DFT results

| Crystal | Space group | Theory | Result |
|---|---|---|---|
| orthorhombic Hf2ZrTiO8 | Pmm2, No. 25 | r²SCAN | conventional cell volume 236.3 Å³; number of atoms in the cell 12 |
| trigonal La7YO12 | P3m1, No. 156 | HSE06 | volume of the conventional unit cell 319.8 Å³; number of atoms in the cell 20 |
| trigonal In2GaSeS3 | P3m1, No. 156 | r2SCAN+D3(BJ) | conventional cell volume (Z = 1) 172.6 Å³ |
| cubic Pb3P4 | P-43m, No. 215 | PET-OMat-S (machine-learned potential) | cell volume V (7 atoms) 197.6 Å³ |
| trigonal Mg2SrS3 | P-3m1, No. 164 | PBEsol | volume of the unit cell (6 atoms) 121.3 Å³; volume per atom 20.22 Å³ |
| tetragonal TbOs4B4 | P42/n, No. 86 | r2SCAN+rVV10 | unit-cell volume 224.6 Å³; number of formula units Z 2; volume per atom 12.48 Å³ |
| HfTi3Ta | P-1 | r²SCAN | unit cell volume (Z = 2) 185.8 Å³ |
| half-Heusler YNiSb | - | LDA | volume of the unit cell 238.3 Å³; number of atoms in the cell 12 |
| orthorhombic PbBiO2Cl | Cmcm, No. 63 | BLYP | unit cell volume 440.0 Å³; number of formula units Z 4 |
| monoclinic CuTe2Br | P21/c, No. 14 | r2SCAN+rVV10 | unit cell volume 461.3 Å³; number of atoms in the cell 16; volume per atom 28.83 Å³ |
| tetragonal PdVO4 | I41md, No. 109 | r²SCAN | cell volume V (24 atoms) 246.0 Å³ |
| rhombohedral GeHf5N8 | R-3m, No. 166 | PBE | unit cell volume (hexagonal axes) 542.3 Å³; number of formula units Z 3 |